| Compound | Space group | System | Theory | Remark | Result | experiment |
|---|---|---|---|---|---|---|
| ordered CuGaTe₁.₅S₀.₅(201̄) slab | C2 | top layer Cu, then S, from the bulk band edges | DFT-HSE06 | - | conduction band minimum below the vacuum level 3.88 eV | - |
| marcasite iron ditelluride | Pnnm | O-for-Te substitution (O_{Te}) | r²SCAN with HSE06 band edges | further charges may be stable | transition level ε(1−/1+) measured from the VBM 0.40 eV; transition level ε(1−/1+) measured down from the CBM 0.69 eV | - |
| ordered Ba₀.₅Sr₀.₅AgSb | P3̄m1 | - | PET-OMAD-S (machine-learned potential) | - | Voigt–Reuss–Hill shear modulus 27.32 GPa; Hill Young's modulus EH 67.73 GPa; single-crystal elastic constant C11 107.5 GPa; single-crystal elastic constant C12 35.87 GPa; single-crystal elastic constant C13 24.71 GPa; single-crystal elastic constant C33 44.86 GPa | - |
| URu6P4 | P-6m2 | - | DFT-r2SCAN | - | interband ε2 averaged over 800–2500 nm 34 | - |
| MnRhGa₂ | P4/mmm | - | DFT-r2SCAN | - | worst-axis ρ0λ 18.0 ×10⁻¹⁶ Ω m² | - |
| ZnInGaSe₄ | I4̄ | evaluated at temperature T = 600 K | r²SCAN+rVV10 | - | phonon thermal conductivity along the a axis 3.0 W m⁻¹ K⁻¹; phonon thermal conductivity along b 3.0 W m⁻¹ K⁻¹; c-axis lattice thermal conductivity 2.9 W m⁻¹ K⁻¹ | - |
| ZnFe2S4 | Ama2 | - | DFT-r2SCAN | - | largest atomic magnetic moment 3.46 μ_B; magnetization 0.00 T; energy by which FM order is favored over the best competing order -427 meV per magnetic atom | - |
| Ca₃OSe₂ | C2/c | - | DFT-r2SCAN | - | volume 23.4 Å³ per atom | - |
| Cu₃Au₃Nb₂Se₈ | P4̄3m | - | DFT-r2SCAN | - | magnetic moment 0.00 Bohr magnetons per atom | - |
| bismuth selenide | C2/m | Bi-site vacancy (V_{Bi}), lattice site 4i, frac. coords [0.02, 0, 0.29] | r²SCAN+rVV10 with HSE06 band edges | - | transition level ε(1+/3+) measured from the VBM 0.28 eV; transition level ε(1+/3+) measured down from the CBM 0.57 eV; transition level ε(3−/1+) measured from the VBM 0.59 eV; transition level ε(3−/1+) measured down from the CBM 0.25 eV | - |
| R-3c Al2O3(11-23) on Fm-3m MnS(100), fit 2 | - | - | r²SCAN+rVV10 with HSE06 band edges | - | band offset VBM(film) − VBM(substrate) -3.27 eV; band offset CBM(film) − CBM(substrate) 2.10 eV | - |
| BaMg2Al2N4 | Cm | holes | r²SCAN + spin-orbit coupling | - | peak relaxation-time-normalized power factor at 300 K 11 ×10¹⁰ W/(m K² s); peak relaxation-time-normalized power factor at 600 K 29 ×10¹⁰ W/(m K² s); peak relaxation-time-normalized power factor at 900 K 43 ×10¹⁰ W/(m K² s) | - |
| Sc₂AlCrO₆ | R3 | - | r²SCAN+U and HSE06 | - | band center of the strongest IR absorption 453 cm⁻¹; maximum IR mode intensity 2958 km/mol; sum of infrared (IR) band intensities 9990 km/mol; maximum polar-mode LO frequency ωLO 785 cm⁻¹ | - |
| LaNiPtSn₂ | P4/nmm | - | DFT-r2SCAN | - | density of states at the Fermi level 0.58 per eV per atom | - |
| ReSi | P213 | - | DFT-PBEsol | - | density ρ 13.21 g/cm³; decomposition energy (negative if stable) 50 meV atom⁻¹; density of states at the Fermi level 0.65 per eV per atom | density 13.08 g/cm³ (cubic) |
| CuCr₃O₈ | C2/m | - | r²SCAN+U | - | magnetic moment 0.25 Bohr magnetons per atom | - |
| Ca₂HfPt₇P₃ | I4̄m2 | - | DFT-r2SCAN | - | L* value 75; a* value 1; b* coordinate in CIELAB colour space 3; chroma (C*ab) 3 | - |
| Cu₂CdSiSe₃S | Cm | N-for-S substitution (N_{S}), defect formation energy minimized over growth conditions | r²SCAN with HSE06 band edges | - | midgap formation energy 2.59 eV | - |
| orthorhombic neodymium gallate | - | evaluated at temperature T = 600 K | DFT-r2SCAN | - | κL 3.3 W m⁻¹ K⁻¹; lattice contribution to thermal conductivity in the isotopically pure limit 3.4 W m⁻¹ K⁻¹; lattice thermal conductivity κL for 100 nm grains 2.7 W m⁻¹ K⁻¹; lattice component of thermal diffusivity 0.99 mm²/s; CV 3.36 MJ/(m³ K); anharmonic linewidth/frequency (heat-capacity-weighted, %) 5.6 | - |
| C₁₀H₁₆BrN₃ | Cc | - | r²SCAN + spin-orbit coupling | - | SOC-induced valence-band spin splitting 0.00 meV; conduction-band spin splitting Δc 0.00 meV | - |
| Hf₃ZrIn₃(0001) slab | P6₃/m | 12.5 Å thick layer | DFT-HSE06 | doubtful: it includes the strain energy of another functional's geometry | surface energy per unit area 1.34 J/m2 | - |
| LaScSb | I4/mmm | - | r²SCAN+rVV10 | - | maximum phonon frequency 234 cm⁻¹; average phonon wavenumber 126 cm⁻¹; Debye temperature from the mean phonon frequency 242 K; widest phononic band gap 0 cm⁻¹; zero-point vibrational energy 23.4 meV atom⁻¹; specific heat capacity at constant volume cV (T = 298 K) 0.236 J/g·K | - |
| BaMn₃Ti₁₈O₃₈ | P1̄ | - | r²SCAN+U shifted to the HSE06 gap | - | RI at 589 nm (vibration direction 52° from a) 1.98; principal index of refraction at λ = 589 nm with vibration direction 25° from c 2.26; n(589 nm) at 34° from the b axis 2.34 | - |
| Tl3La2AcSe6 | C2/m | - | r²SCAN+rVV10 | - | ΔHf -1.64 eV/atom | - |
| Cs₂MnNpO₆ | I4/mmm | - | r²SCAN+U | - | occupation n_5p per Cs atom 5.9; occupied Cs 5p band centre relative to the VBM -7.11 eV; occupation n_3d per Mn atom 4.9; occupied Mn 3d band centre relative to the VBM -3.69 eV; occupation n_6d per Np atom 1.8; occupied Np 6d band centre relative to the VBM -3.91 eV | - |
| Si2N2O | - | C migration by the interstitial mechanism, orthorhombic, charge -2 | DFT-HSE06 | this method missed its lab check | migration barrier along [0 0 1] 2.35 eV | - |
| Li8AuIn2 | R-3m | - | DFT-r2SCAN | - | mean Bader basin volume V_Bader of Li 4.0 Å^3; mean Bader basin volume V_Bader of Au 53.7 Å^3; mean Bader basin volume V_Bader of In 52.3 Å^3 | - |
| stannite copper cadmium tin sulfide | I4̄2m | uniaxial strain ε = +2.4% along [100] | DFT-HSE06 | - | theoretical bandgap energy 1.15 eV | unstrained Cu2CdSnS4 (stannite, I-42m): band gap 1.29 eV (direct) |
| VWRh₂ | P4/mmm | - | DFT-r2SCAN | - | ε″ (interband, 3 eV) 23; ε″ (interband, 5 eV) 11 | - |
| amorphous O₆₆.₆₇Si₃₃.₃₃ | - | H at an interstitial site (Hᵢ) | DFT-HSE06 | this method failed its lab check; a learned potential made the glass; HSE06 spreads holes too much in silica | σ of ε(+1/0) − E_VBM over sites 0.20 eV; σ of ε(0/-1) − E_VBM over sites 0.43 eV; σ of ε(+1/-1) − E_VBM over sites 0.21 eV | - |
| nevskite (bismuth monoselenide) | - | - | DFT-HSE06 | - | theoretical bandgap energy 0.00 eV | - |
| CaThP2 | R-3m | - | r²SCAN+rVV10 | - | electron DOS mass mde 0.82 m0; Nc at 300 K 1.9e+19 cm⁻³; splitting between the lowest and second-lowest conduction bands 1.97 eV; hole effective mass mp* 0.69 m0; density of states effective mass of holes 1.0 m0; effective density of states in the valence band at 300 K 2.7e+19 cm⁻³ | - |